Calculated properties

When SrCa3Sn4O12 (space group Pm) is calculated with r²SCAN, the switching barrier upper bound is 53.2 meV/atom, the polar well depth upper bound is 53.2 meV/atom, the ideal switching field upper bound is 481 MV/cm and the non-polar reference's energy above the crystal is 53.2 meV/atom. We ran r²SCAN+U+rVV10 on NH4FePO4·H2O (space group Pc) and found that its switching barrier upper bound is 221 meV/atom. We ran r²SCAN on Ca3Cu3(AsO4)4 (space group C2) and found that its switching barrier upper bound is 148 meV/atom, its polar well depth upper bound is 148 meV/atom, its ideal switching field upper bound is 55.2 MV/cm and its non-polar reference's energy above the crystal is 148 meV/atom. When SrHfGe2O7 (space group C2) is calculated with r²SCAN, the switching barrier upper bound is 442 meV/atom, the ideal switching field upper bound is 133 MV/cm and the non-polar reference's energy above the crystal is 442 meV/atom. When PbB2O3F2 (space group P31m) is calculated with r²SCAN, the switching barrier upper bound is 127 meV/atom, the polar well depth upper bound is 127 meV/atom, the ideal switching field upper bound is 39.3 MV/cm and the non-polar reference's energy above the crystal is 127 meV/atom. We ran r²SCAN on LaYO2(O2) (space group Cm) and found that its switching barrier upper bound is 169 meV/atom, its polar well depth upper bound is 94.1 meV/atom and its non-polar reference's energy above the crystal is 94.1 meV/atom. When Y4MnOSe6 (space group P63mc) is calculated with r²SCAN, the switching barrier upper bound is 177 meV/atom, the polar well depth upper bound is 177 meV/atom, the ideal switching field upper bound is 141 MV/cm and the non-polar reference's energy above the crystal is 177 meV/atom.